Task: estimate the DFT-r2SCAN result for orthorhombic Ba2PdCu (Amm2, orthorhombic).
Answer: cell volume (Z = 2) 252.7 Å³ and volume per atom 31.58 Å³